Computed values

HSE06 hybrid DFT predicts that Cd-site Gd in Cd3BeS4 (space group P-43m) (remark: 4f levels left out) has a charge-state transition level (+1/0) referenced to the VBM of 2.72 eV and a donor ionization energy (+1/0) of 0.04 eV.

HSE06 hybrid DFT gives As-site Si in RhSbAs (space group P2_1/c) an acceptor ionization energy (0/−1) of 0.00 eV and a charge-state transition level (0/−1) under the CBM of 0.59 eV.

HSE06 hybrid DFT predicts that interstitial O in praseodymium indate perovskite (remark: 4f levels left out) has a charge-state transition level (+1/0) referenced to the VBM of 0.51 eV, a donor ionization energy (+1/0) of 3.70 eV, a charge-state transition level (0/−2) referenced to the VBM of 2.28 eV and a charge-state transition level (0/−2) under the CBM of 1.93 eV.

DD-RSH-CAM gives a vacancy on the O sublattice in leiteite (zinc metaarsenite) (site 4e at 0.5 0.24 0.69) a charge-state transition level (+2/0) referenced to the VBM of 2.92 eV, a charge-state transition level (+2/0) under the CBM of 3.09 eV, a charge-state transition level (0/−2) referenced to the VBM of 4.72 eV and a charge-state transition level (0/−2) under the CBM of 1.29 eV.

r²SCAN with HSE06 band edges gives a Zr-on-Ti antisite defect in ordered Zr0.75Ti0.25O2 (space group I-42m) a charge-state transition level (+2/0) referenced to the VBM of 0.83 eV and a charge-state transition level (+2/0) under the CBM of 4.30 eV.

HSE06 hybrid DFT gives Sc-site Mg in ScInS2 (space group R-3m) an acceptor ionization energy (0/−1) of 0.00 eV and a charge-state transition level (0/−1) under the CBM of 0.83 eV.

PBE0 predicts that the H-vacancy pair (H(i)–V(Hf)) in monoclinic hafnium oxide (remark: the host may rearrange around v_Hf–H_i(+1); the host may rearrange around v_Hf–H_i(0)) has a charge-state transition level (+1/0) referenced to the VBM of 1.51 eV.

HSE06 hybrid DFT predicts that a vacancy on the O sublattice in Sn2(SO4)3 (space group P-1) (site 2i at 0.32 0.39 0.86) (remark: From another starting structure this defect rearranged the whole cell, so a lower form exists, its energies are upper limits, and its levels may be wrong) has a charge-state transition level (+2/0) referenced to the VBM of 0.78 eV and a charge-state transition level (+2/0) under the CBM of 3.84 eV.

DD-RSH-CAM predicts that Li on Be's site in Cd3BeTe4 (space group P-43m) has an acceptor ionization energy (0/−1) of 0.13 eV and a charge-state transition level (0/−1) under the CBM of 2.32 eV.

r²SCAN with HSE06 band edges gives N-site S in Ca5Si2N6 (space group C2/m) (site 4i at 0.36 0 0.07) a charge-state transition level (+1/−1) referenced to the VBM of 2.44 eV and a charge-state transition level (+1/−1) under the CBM of 1.29 eV.

r²SCAN with HSE06 band edges predicts that interstitial P in zinc-blende GeSi (space group F-43m) has a charge-state transition level (+1/0) referenced to the VBM of 0.53 eV, a donor ionization energy (+1/0) of 0.57 eV, an acceptor ionization energy (0/−1) of 0.56 eV and a charge-state transition level (0/−1) under the CBM of 0.54 eV.

r²SCAN with HSE06 band edges gives a vacancy on the O sublattice in ordered Mg0.5Zn0.5O (space group Pmc2_1) (site 2a at 0 0.16 0.62) (remark: further charges may be stable) a charge-state transition level (+2/0) referenced to the VBM of 2.28 eV and a charge-state transition level (+2/0) under the CBM of 1.58 eV.